Compound, Space group, Case, Method, Remark, Result, measured
"Al2O3-B2O3-GeO2-TiO2 glass (26.4 mol% GeO2, 18.2 mol% B2O3 and 8.3 mol% TiO2, balance Al2O3)", -, -, r²SCAN+rVV10, a learned potential made the glass, high-frequency dielectric constant 2.83; static dielectric constant κ 8.03, -
Ba2Pt2Al, Fdd2, -, r²SCAN, -, atomic volume 26.6 Å3/atom, -
cubic ErTl, #221, -, r²SCAN, -, 5d orbital population per Er atom (occupied states) 2.0; mean energy of the filled erbium 5d states measured from the Fermi level -2.29 eV; 6s orbital population per Tl atom (occupied states) 1.3; mean energy of the filled thallium 6s states measured from the Fermi level -7.15 eV; 6p orbital population per Tl atom (occupied states) 2.2; mean energy of the filled thallium 6p states measured from the Fermi level -2.31 eV, -
hexagonal Cs3V2Br9, #194, -, r²SCAN+U+rVV10, -, specific isochoric heat capacity c_v at T = 298 K 0.277 J g⁻¹ K⁻¹, -
trigonal TiMo3S2Te6, #156, "neutral antisite molybdenum on the tellurium sublattice (site 4 of 6), supercell size: 36 atoms, reference: pure elements", rVV10, -, formation enthalpy 3.77 eV, -
tetragonal ordered Hf0.5Zr0.5N, #123, -, GGA-PBEsol, -, intrinsic resistivity at 300 K 11.0 μΩ cm, -
tetragonal Fe4Al, #87, -, r²SCAN, -, atomic volume 12.2 Å3/atom, -
monoclinic Sc2O2IBr, #12, -, HSE, -, calculated band gap E_g 3.74 eV, -
orthorhombic CrAs2 (chromium diarsenide), #34, "neutral antisite chromium on the arsenic sublattice, in the arsenic-rich limit, using a cell of 36 atoms", GGA-PBEsol, -, formation enthalpy 2.93 eV, -
body-centered tetragonal erbium rhodium boride, -, -, r²SCAN, -, Rh-site V_zz -1.26 ×10²¹ V/m²; rhodium electric field gradient (EFG) asymmetry parameter 0.81; B-site V_zz -0.53 ×10²¹ V/m²; boron electric field gradient (EFG) asymmetry parameter 0.42; abs(C_Q) for B 0.515 MHz; frequency of the uppermost B NQR line 0.265 MHz, -
Fe0.75Ni0.25Si, #198, random solid solution, r²SCAN, -, mixing energy per atom (ΔE_mix) -32.5 meV per atom; enthalpic interaction parameter -0.346 eV per shared site; mass density 6.48 g cm⁻³; volume expansion relative to Vegard's rule -1.5 %, -
tetragonal Mg5AgIn2Ga2, #127, -, r²SCAN, -, hyperbolic spectral bandwidth Δ(ħω) 0.00 eV; average interband contribution to Im(ε) in the 800–2500 nm range 81, -
rhombohedral MgPbF6, #148, "substitutional indium impurity at the lead site, 1 out of 4", HSE, doubtful: it includes the strain energy of another functional's geometry, substitutional energy 1.54 eV, -
Ta on GaAs(110), -, -, r²SCAN with HSE06 band edges, this method failed a lab check: a barrier's change between two contacts on one III–V crystal; this method failed a lab check: a barrier's change between two nitrides or other such compounds on Si or Ge, φ_Bn 0.840 eV; φ_Bp 0.386 eV, "Ta on GaAs: Schottky barrier for electrons = 0.85 eV (300 K, n-type, highest reported value)"
AgAlTeS, I212121, holes, HSE06 + SOC, -, maximum power factor per unit relaxation time (PF/τ) at 300 K 19 ×10¹⁰ W/(m K² s); maximum power factor per unit relaxation time (PF/τ) at 600 K 40 ×10¹⁰ W/(m K² s); maximum power factor per unit relaxation time (PF/τ) at 900 K 51 ×10¹⁰ W/(m K² s), -
triclinic BaNpO4(OH)·H2O, #2, -, r²SCAN + SOC, "The undoped crystal's own electrons and holes change the coefficient by 10 μV/K or more up to 10¹⁸ per cm³ at 900 K, and the second set's often at heavier doping and lower temperature too. Those values hang on the gap, and on giving electrons and holes the same relaxation time. r2SCAN usually makes a gap too narrow. HSE06 gives these bands a gap of 3.18 eV; The holes are so heavy that they may hop rather than move in bands, which the calculation assumes", Seebeck coefficient at zero doping and T = 900 K 798 μV K⁻¹, -